Calculated properties

| Formula | Symmetry | System | Theory | Remark | K0 [GPa] |
|---|---|---|---|---|---|
| Co3Pt5 | P4/mmm, No. 123 | - | DFT-r2SCAN | - | 239 |
| Sc3Ag2 | I4/mmm | - | DFT-PBEsol | - | 75 |
| ScWMoO6 | P-31c, No. 163 | - | r2SCAN+U | - | 184 |
| LaFe3Al9 | C2/m | - | DFT-r2SCAN | - | 105 |
| Sn3S2Se | C2/c | - | DFT-PBEsol | - | 58 |
| InPSeS3 | P1, No. 1 | - | r2SCAN+rVV10 | - | 26 |
| hexagonal TlNiF3 | P63/mmc | - | r2SCAN+U | - | 75 |
| Sr2Ir4InSb3 | P-4m2, No. 115 | - | DFT-r2SCAN | - | 122 |
| Cu5NiCo2 | I4/mmm, No. 139 | - | EAM (force field) | - | 129 |
| MgCd2HgO4 | Cmmm, No. 65 | - | WC | - | 143 |
| LaY3Al2 | Pmc21, No. 26 | - | DFT-r2SCAN | - | 51 |
| BaSnV2O8 | P-3m1, No. 164 | - | HISS+SOC | - | 77 |
| NbMnFe4 | F-43m | - | DFT-r2SCAN | - | 161 |
| Ni3Pt5 | P4/mmm | - | DFT-r2SCAN | - | 243 |
| Rh3SnB | I4/mcm | - | DFT-r2SCAN | - | 216 |
| Mn6ZnGeN2 | P4/mmm, No. 123 | - | DFT-r2SCAN | - | 109 |
| Ba2S3 | I41md | - | r2SCAN+rVV10 | - | 40 |
| Na2YKI5Br | P1, No. 1 | - | PET-OMat-S (machine-learned potential) | - | 8 |
| ZrSnSi2O8 | I-4, No. 82 | (1,1) superlattice | MACE-MPA-0+D3(BJ) (machine-learned potential) | - | 221 |
| TaVC2 | Pmmn, No. 59 | - | DFT-PBEsol | - | 325 |
| PtMoSe4 | C2/m, No. 12 | - | rev-vdW-DF2 | - | 48 |
| HfV4S8 | P63/mmc, No. 194 | - | DFT-r2SCAN | - | 68 |
| Ti5CoSi2 | P-4m2 | - | DFT-PBEsol | - | 154 |
| Ta2CP | P63/mmc, No. 194 | - | DFT-r2SCAN | - | 252 |
| Ti5Ni6Al | Immm, No. 71 | - | EAM (force field) | doubtful: it relaxed to a cell whose proportions differ from the given one's by over 8% | 120 |
| BiGeTaO6 | P312, No. 149 | - | DFT-r2SCAN | - | 159 |
| BeHgCdSe3 | Imm2, No. 44 | - | DFT-PBEsol | - | 59 |
| YScIr | Pnma, No. 62 | - | DFT-r2SCAN | - | 95 |
| Ba2NdSbO6 | Fm-3m, No. 225 | - | DFT-r2SCAN | - | 137 |
| MnFeB3 | Cmcm, No. 63 | - | DFT-r2SCAN | - | 223 |
| Ta3Pd | Cmmm, No. 65 | - | DFT-HSE06 | - | 209 |
| Hf4AuGaN2 | P-6m2, No. 187 | - | MACE-MPA-0 (machine-learned potential) | - | 146 |